## lithium niobite (R3m)
r2SCAN meta-GGA results
VBM shift per unit temperature at 300 K excluding lattice expansion: 0.06 meV/K
VBM ZPR (fixed lattice): 68 meV
VB edge energy shift ΔE$_v$ at 300 K excluding lattice expansion: 76 meV

## olivine-type Mg$_2$SiSe$_4$
r2SCAN meta-GGA results
VBM shift per unit temperature at 300 K excluding lattice expansion: 0.31 meV/K
VBM ZPR (fixed lattice): 78 meV
VB edge energy shift ΔE$_v$ at 300 K excluding lattice expansion: 139 meV